Computed values

## yttrium tungsten oxide Y₂WO₆ (P2₁2₁2₁), substitutional chlorine on the oxygen site (Cl_O), Wyckoff 4a (0.18, 0.64, 0.82), at the chemical potential limit that most favors the defect
r2SCAN with HSE06 band edges results
remark: further charges may be stable
charge-state +1 formation energy (EF at the VB maximum): -2.31 eV
charge-state 0 formation energy (EF at the VB maximum): 1.62 eV

## europium palladium germanide Eu₂PdGe (Amm2)
HSE06 hybrid DFT results
calculated VBM–CBM gap: 0.0 eV

## Cs₂PdCl₂F₂ (Cmmm)
r2SCAN+rVV10 results
energy spacing of the two uppermost valence bands: 0.14 eV

## KGaUBr6 (P-31c)
r2SCAN+U results
magnetic moment at the U site: 1.97 μ_B

## SnSb₂Te₄ (R3̄m)
r2SCAN+rVV10 results
average atomic basin volume of tin from Bader analysis: 25.1 Å³
average atomic basin volume of antimony from Bader analysis: 26.1 Å³
average atomic basin volume of tellurium from Bader analysis: 37.6 Å³

## Ge/AlAs₀.₄₃₇₅P₀.₄₃₇₅Sb₀.₁₂₅ heterojunction on Ge(110)
HSE06 + SOC results
barrier height for holes going from the first layer to the second layer: 1.142 eV
calculated bandgap of the first layer: 0.716 eV
calculated bandgap of the second layer: 1.731 eV

## AgMgAsO₄ (I4̄), silver-on-magnesium antisite defect (Ag_Mg)
r2SCAN with HSE06 band edges results
remark: further charges may be stable
acceptor ionization energy (0/-): 2.25 eV
(0/-) level's depth below the conduction band minimum: 1.27 eV

## La2Cu3GaAl4 (P-4m2)
r2SCAN meta-GGA results
occupation n_5d per La atom: 2.3
barycentre of the filled part of the La 5d band referenced to the Fermi energy: -2.06 eV
occupation n_4f per La atom: 0.1
barycentre of the filled part of the La 4f band referenced to the Fermi energy: -1.68 eV
occupation n_3d per Cu atom: 9.7
barycentre of the filled part of the Cu 3d band referenced to the Fermi energy: -3.32 eV

## huntite-type YAl₃(BO₃)₄, for T = 600 K
r2SCAN meta-GGA results
wavenumber below which vibrational modes carry 50% of the heat current: 125 1/cm
wavenumber below which vibrational modes carry 90% of the heat current: 356 1/cm

## InVO₄-V, vanadium vacancy (Vac_V), growth conditions most conducive to defect formation
r2SCAN with HSE06 band edges results
remark: further charges may be stable
charge-state -3 formation energy (EF at the VB maximum): 13.43 eV
charge-state -4 formation energy (EF at the VB maximum): 15.69 eV
charge-state -5 formation energy (EF at the VB maximum): 17.90 eV

## intermetallic Ti₂CuPd₅ (I4/mmm), -3.6% isotropic strain within the (001) plane
EAM (force field) results
lowest zone-center optical phonon frequency (negative if imaginary): 36.20 1/cm

## HfZrIn (I4mm)
r2SCAN meta-GGA results
reflectance at 450 nm: 56 %
reflectance at 550 nm: 53 %
reflectance at 633 nm: 53 %
reflectance at 650 nm: 53 %

## barium cobalt aluminum fluoride Ba₂Co₂AlF₁₁ (P3₂)
r2SCAN+U results
remark: the magnetic order is undecided
net spin moment: 0.0 μB per atom

## La4GeSiSe2 (Imma)
r2SCAN+rVV10 results
lanthanum 5d density of states at the Fermi energy per eV per lanthanum atom: 0.11
lanthanum 4f density of states at the Fermi energy per eV per lanthanum atom: 0.030
germanium 4s density of states at the Fermi energy per eV per germanium atom: 0.00
germanium 4p density of states at the Fermi energy per eV per germanium atom: 0.26
silicon 3p density of states at the Fermi energy per eV per silicon atom: 0.24
selenium 4p density of states at the Fermi energy per eV per selenium atom: 0.042

## ordered InI₀.₂Br₀.₈ (C2/m)
r2SCAN+rVV10 results
electron density-of-states effective mass: 1.4 m_0
Nc at 300 K: 4.3e+19 cm^-3
energy separation to the next conduction band: 0.58 eV
mh*: 0.34 m_0
hole density-of-states effective mass: 0.76 m_0
hole effective density of states (Nv) at 300 K: 1.6e+19 cm^-3

## BiFeO₃ (112̄0) (R3c) covered by CaP (101̄0) (P6̄2m)
r2SCAN+rVV10 with HSE06 band edges results
barrier height for holes going from the film to the substrate: 2.22 eV
barrier height for electrons going from the substrate to the film: -0.14 eV